Computed values

## cadmium germanium phosphide chalcopyrite
HSE06 + spin-orbit coupling results
S (undoped, 900 K): -474 μV/K

## HoCuPb intermetallic [P6_3mc, hexagonal]
HSE results
S (undoped, 300 K): -10 μV/K
S (undoped, 600 K): -19 μV/K
S (undoped, 900 K): -26 μV/K

## BiIrS [P213]
HSE06 + spin-orbit coupling results
S (undoped, 600 K): 364 μV/K
S (undoped, 900 K): 247 μV/K

## As2Se2S [C2/m, monoclinic]
HSE06 + spin-orbit coupling results
thermoelectric power of the undoped crystal along its lowest-resistivity direction at 600 K: -786 μV/K
thermoelectric power of the undoped crystal along its lowest-resistivity direction at 900 K: -533 μV/K
intrinsic Seebeck coefficient along the second most conductive axis at 600 K: -299 μV/K
intrinsic Seebeck coefficient along the second most conductive axis at 900 K: -213 μV/K

## ThCr2Si2-type Cu2BaS2
r²SCAN + spin-orbit coupling results
remark: The undoped crystal's own electrons and holes change the coefficient by 10 μV/K or more up to 10¹⁸ per cm³ at 600 K and up to 10¹⁹ at 900 K, and the second set's often at heavier doping and lower temperature too. Those values, of which some even have their sign reversed, hang on the gap, and on giving electrons and holes the same relaxation time. r2SCAN usually makes a gap too narrow. HSE06 gives these bands a gap of 1.45 eV
Sa (undoped, 600 K): -476 μV/K
Sa (undoped, 900 K): -326 μV/K
Sc (undoped, 600 K): 262 μV/K
Sc (undoped, 900 K): 353 μV/K

## Ag8SF6 [R-3, rhombohedral]
HSE06 + spin-orbit coupling results
S (undoped, 600 K): -616 μV/K
S (undoped, 900 K): -449 μV/K

## Ga4ZnAs4S [R3m, rhombohedral]
r²SCAN + spin-orbit coupling results
remark: The undoped crystal's own electrons and holes change the coefficient by 10 μV/K or more up to 10¹⁸ per cm³ at 900 K, and the second set's often at heavier doping and lower temperature too. Those values hang on the gap, and on giving electrons and holes the same relaxation time. r2SCAN usually makes a gap too narrow. HSE06 gives these bands a gap of 1.32 eV
Sa (undoped, 600 K): -482 μV/K
Sa (undoped, 900 K): -361 μV/K
Sc (undoped, 600 K): -856 μV/K
Sc (undoped, 900 K): -612 μV/K

## InBa2SbS5 [Cmc2_1, orthorhombic]
r²SCAN + spin-orbit coupling results
S (undoped, 900 K): -202 μV/K

## AgTaS3 [Cmcm]
r²SCAN + spin-orbit coupling results
remark: The undoped crystal's own electrons and holes change the coefficient by 10 μV/K or more up to 10¹⁹ per cm³ at 300 K, up to 10²⁰ at 600 K and up to 10²⁰ at 900 K, and the second set's often at heavier doping and lower temperature too. Those values hang on the gap, and on giving electrons and holes the same relaxation time. r2SCAN usually makes a gap too narrow. HSE06 gives these bands a gap of 0.41 eV
Sa (undoped, 300 K): -59 μV/K
Sa (undoped, 600 K): -49 μV/K
Sa (undoped, 900 K): -55 μV/K
undoped b-axis Seebeck coefficient at 300 K: -53 μV/K
undoped b-axis Seebeck coefficient at 600 K: -39 μV/K
undoped b-axis Seebeck coefficient at 900 K: -30 μV/K

## cadmium zinc oxide Cd3ZnO4 [P-43m, cubic]
r²SCAN + spin-orbit coupling results
remark: The undoped crystal's own electrons and holes change the coefficient by 10 μV/K or more up to 10¹⁹ per cm³ at 300 K, up to 10²⁰ at 600 K and up to 10²⁰ at 900 K, and the second set's often at heavier doping and lower temperature too. Those values, of which some even have their sign reversed, hang on the gap, and on giving electrons and holes the same relaxation time. r2SCAN usually makes a gap too narrow. HSE06 gives these bands a gap of 1.21 eV
S (undoped, 300 K): -235 μV/K
S (undoped, 600 K): -125 μV/K
S (undoped, 900 K): -97 μV/K

## LaOSe [Cmce, orthorhombic]
r²SCAN + spin-orbit coupling results
remark: The undoped crystal's own electrons and holes change the coefficient by 10 μV/K or more up to 10¹⁹ per cm³ at 900 K, and the second set's often at heavier doping and lower temperature too. Those values hang on the gap, and on giving electrons and holes the same relaxation time. r2SCAN usually makes a gap too narrow. HSE06 gives these bands a gap of 1.38 eV
Sa (undoped, 600 K): -365 μV/K
Sa (undoped, 900 K): -219 μV/K
undoped b-axis Seebeck coefficient at 600 K: -122 μV/K
undoped b-axis Seebeck coefficient at 900 K: -99 μV/K
Sc (undoped, 600 K): -140 μV/K
Sc (undoped, 900 K): -113 μV/K

## Sb3SeS3 [P-1, triclinic]
r²SCAN + spin-orbit coupling results
remark: The undoped crystal's own electrons and holes change the coefficient by 10 μV/K or more up to 10²¹ per cm³ at 300 K, up to 10²¹ at 600 K and up to 10²¹ at 900 K, and the second set's often at heavier doping and lower temperature too. Those values, of which some even have their sign reversed, hang on the overlap, and on giving electrons and holes the same relaxation time. r2SCAN can close a real gap. HSE06 gives these bands no gap
thermoelectric power of the undoped crystal along its lowest-resistivity direction at 300 K: -4 μV/K
thermoelectric power of the undoped crystal along its lowest-resistivity direction at 600 K: -8 μV/K
thermoelectric power of the undoped crystal along its lowest-resistivity direction at 900 K: -11 μV/K
intrinsic Seebeck coefficient along the second most conductive axis at 300 K: 30 μV/K
intrinsic Seebeck coefficient along the second most conductive axis at 600 K: 52 μV/K
intrinsic Seebeck coefficient along the second most conductive axis at 900 K: 64 μV/K